Q: What does r2SCAN + SOC give for conduction electrons in P1 S2 Sc1 Se2 (P-1)?
A: The peak thermoelectric power factor per relaxation time at 300 K is 7.7 ×10¹⁰ W/(m K² s), the peak thermoelectric power factor per relaxation time at 600 K is 15 ×10¹⁰ W/(m K² s) and the peak thermoelectric power factor per relaxation time at 900 K is 21 ×10¹⁰ W/(m K² s).

Q: What does r2SCAN + SOC give for holes in K2MgCl4 (I4/mmm)?
A: The peak thermoelectric power factor per relaxation time at 300 K is 10 ×10¹⁰ W/(m K² s), the peak thermoelectric power factor per relaxation time at 600 K is 20 ×10¹⁰ W/(m K² s) and the peak thermoelectric power factor per relaxation time at 900 K is 24 ×10¹⁰ W/(m K² s).